Calculated properties

PBEsol gives Rh (space group Cmcm) a conventional cell volume (16 atoms) of 219.5 Å³ and a volume per atom of 13.72 Å³.